Calculations on Hg2Ta2O7 (Fd-3m, #227) with MACE-MPA-0 (machine-learned potential) yield a unit cell volume (Z = 8) of 1195 Å³. Calculations on Zn3SbTe2 (Imm2, #44) with r2SCAN+rVV10 yield a unit cell volume (12 atoms) of 333.0 Å³. Calculations on Pt2AuZn (R-3m, #166) with r2SCAN yield a unit cell volume (hexagonal axes, Z = 3) of 184.9 Å³. Calculations on LiSrCu (Pnma, #62) with r2SCAN yield a unit cell volume of 299.8 Å³ and a number of atoms in the cell of 12. With r2SCAN, we obtain for lead sesquioxide (P21/c, #14) a unit cell volume (Z = 4) of 354.8 Å³. Calculations on face-centered cubic erbium with PET-OMat-S (machine-learned potential) (remark: not the ground state) yield a unit cell volume (4 atoms) of 121.6 Å³ and a volume per atom of 30.40 Å³. Calculations on shandite Co3Sn2S2 with BLYP yield a unit cell volume (hexagonal axes) of 359.1 Å³ and a number of formula units Z of 3. With r2SCAN, we obtain for Ni3ZnO7 (R-3, #148) a unit cell volume (hexagonal axes, 66 atoms) of 663.9 Å³. Calculations on Pt3Zn (P2/m) with PBEsol yield a unit cell volume (12 atoms) of 174.7 Å³. With PBEsol, we obtain for IrCu3Al4 (P4/mmm, #123) a unit cell volume of 104.0 Å³ and a number of formula units Z of 1. With r2SCAN, we obtain for UZn2P2O10 (C2/m, #12) a unit cell volume of 383.3 Å³ and a number of formula units Z of 2. Calculations on Rb2ScGaI6 (R-3) with r2SCAN+rVV10 yield a unit cell volume (hexagonal axes, 30 atoms) of 1238 Å³. With r2SCAN+rVV10, we obtain for C14H17NO2 (P21, #4) a unit cell volume (68 atoms) of 577.3 Å³ and a volume per atom of 8.490 Å³. Calculations on SrMgS2 (R-3m, #166) with PET-OMAD-S+D3(BJ) (machine-learned potential) yield a unit cell volume (hexagonal axes) of 250.1 Å³ and a number of atoms in the cell of 12. Calculations on Ge2ON2 (Imm2, #44) with HSE06 yield a unit cell volume of 139.2 Å³ and a number of atoms in the cell of 10. With AM05, we obtain for ScHf2N3 (P-3m1, #164) a unit cell volume of 67.72 Å³, a number of formula units Z of 1 and a volume per atom of 11.29 Å³.